First-principles data

Within r²SCAN, amorphous Ta50Cu50 (remark: a learned potential made the glass; some cells are partly ordered; this method failed its lab check) is found to have a thermal conductivity at 600 K of 10.2 W/m·K.